At the r2SCAN+U level, Na2MoF6 (sodium molybdenum fluoride) (P42/mnm, no. 136) shows an electrons per atom (filled shells, Mo 4d) of 3.4, a band centre from the valence band top (filled shells, Mo 4d) of -3.81 eV, an electrons per atom (filled shells, F 2p) of 5.6 and a band centre from the valence band top (filled shells, F 2p) of -4.13 eV.